Simulation summary

We ran DFT (r2SCAN) on Ca₂Si (P6₃/mmc) and found that its Ca 3d contribution to N(E_F) in states per eV per Ca atom is 0.065 and its Si 3p contribution to N(E_F) in states per eV per Si atom is 0.030.
When CuMgInTe₃ (I4̄2d) is calculated with hybrid DFT (HSE06), the computed electronic band gap is 1.52 eV.